Calculated properties

Within rVV10, LaHTeSe (Pm, #6) is found to have a frequency of the lowest Γ-point optical mode (negative values denote imaginary frequencies) of 45.02 1/cm.
AgBiOSe (P4/nmm, #129) was studied in DFT (PBEsol), where its frequency of the lowest Γ-point optical mode (negative values denote imaginary frequencies) equals 38.72 1/cm.